Simulation summary

orthorhombic Ni5Sb (Cmmm) was studied in PBEsol+DMFT, where its Sommerfeld coefficient γ equals 24.426 mJ/(mol K²).